{"compound": "Mg3 Pd2 Ti1", "space_group": "Fd-3m", "method": "DFT-r2SCAN", "magnitude of the Ti quadrupole coupling constant [MHz]": 24.1, "highest ν_NQR(Ti) [MHz]": 5.17, "Pd-site V_zz [×10²¹ V/m²]": -4.68, "electric field gradient asymmetry η at the palladium nucleus": 0.00, "magnitude of the Pd quadrupole coupling constant [MHz]": 74.7, "highest ν_NQR(Pd) [MHz]": 22.4}
{"compound": "potassium beryllium phosphate", "space_group": "Pna21", "system": "substitutional barium impurity at the potassium site, in the growth that favours it most", "method": "r2SCAN with HSE06 band edges", "remark": "further charges may be stable", "formation energy E_f of the defect with charge +1 for a Fermi level at the top of the valence band [eV]": -3.43, "formation energy E_f of the defect with charge -1 for a Fermi level at the top of the valence band [eV]": 10.14}
{"compound": "Ba1 La1 Nb1 Ni1 O6", "space_group": "P1", "method": "r2SCAN+U", "Ba-site V_zz [×10²¹ V/m²]": -6.67, "electric field gradient asymmetry η at the barium nucleus": 0.28, "magnitude of the Ba quadrupole coupling constant [MHz]": 38.0, "highest ν_NQR(Ba) [MHz]": 19.3, "La-site V_zz [×10²¹ V/m²]": -10.0, "electric field gradient asymmetry η at the lanthanum nucleus": 0.20}
{"compound": "NdMoO4Br", "space_group": "P-1", "system": "interstitial H", "method": "r2SCAN with HSE06 band edges", "remark": "4f levels left out", "(0/+) donor level above the valence band [eV]": 2.02, "(0/+) donor level below the conduction band [eV]": 1.04, "(-/0) acceptor level above the valence band [eV]": 2.84, "(-/0) acceptor level below the conduction band [eV]": 0.23}
{"compound": "BaCoO2", "space_group": "P3121", "method": "r2SCAN+U", "m_e* (DOS) [m_0]": 0.61, "N_c at 300 K [cm⁻³]": 1.2e+19, "separation between the lowest conduction band and the next one of the same spin [eV]": 0.45, "effective mass (holes) [m_0]": 6.2, "valence band DOS mass [m_0]": 4.7, "300 K effective density of valence-band states N_V [cm⁻³]": 2.5e+20}
{"compound": "C10H14N2O4Se", "space_group": "P21", "method": "r2SCAN+rVV10", "m_e* (DOS) [m_0]": 7.6, "N_c at 300 K [cm⁻³]": 5.3e+20, "energy separation to the next conduction band [eV]": 0.00, "effective mass (holes) [m_0]": 24, "valence band DOS mass [m_0]": 12, "300 K effective density of valence-band states N_V [cm⁻³]": 1.1e+21}
{"compound": "double perovskite strontium yttrium tantalate", "system": "strontium antisite on the yttrium site", "method": "r2SCAN with HSE06 band edges", "full width at half maximum of the emission band at 300 K for electron capture at charge 0 [eV]": 0.76}
{"compound": "H3 La2 O9 P3", "space_group": "Pnma", "method": "DFT-r2SCAN", "La-site V_zz [×10²¹ V/m²]": 12.0, "electric field gradient asymmetry η at the lanthanum nucleus": 0.60, "magnitude of the La quadrupole coupling constant [MHz]": 59.6, "highest ν_NQR(La) [MHz]": 12.3}
{"compound": "Hf1 O8 Zr3", "space_group": "I-42m", "system": "holes in the valence band", "method": "r2SCAN + SOC", "thermopower S with 1e+18 carriers/cm³ at 600 K [uV/K]": 858, "thermopower S with 1e+19 carriers/cm³ at 600 K [uV/K]": 660, "thermopower S with 1e+20 carriers/cm³ at 600 K [uV/K]": 462, "thermopower S with 1e+21 carriers/cm³ at 600 K [uV/K]": 267}
{"compound": "Al1 Pt1 W1", "space_group": "P4/nmm", "method": "EAM (force field)", "K_0 [GPa]": 135}
{"compound": "Dy1 Er3 Li4 S8", "space_group": "R-3m", "method": "DFT-HSE06", "remark": "4f levels left out", "calculated band gap E_g [eV]": 2.89}
{"compound": "LaHf2N3", "space_group": "P-3m1", "method": "DFT-PBEsol", "magnetic moment [μB/atom]": 0.00}
{"compound": "Cr1 Y1", "space_group": "Pbcm", "method": "DFT-r2SCAN", "calculated density [g/cm^3]": 4.96, "decomposition energy ΔE_d (compound minus competing phases) [meV per atom]": 65, "cohesive energy per atom [eV atom⁻¹]": 3.74, "density of states at the Fermi level [per eV per atom]": 0.58}
{"compound": "Br1 Ca1 Ga1 O2", "space_group": "C2/m", "method": "DFT-HSE06", "calculated minimum direct energy gap [eV]": 5.03, "calculated E_g (with SOC) [eV]": 4.78}
{"compound": "La1 Rh1", "space_group": "Pnma", "method": "DFT-r2SCAN", "atomic volume [Å³/atom]": 23.6}
{"compound": "MoB on an AlN (10-10) substrate", "method": "DFT-r2SCAN", "interface energy E_int [J/m2]": 3.03}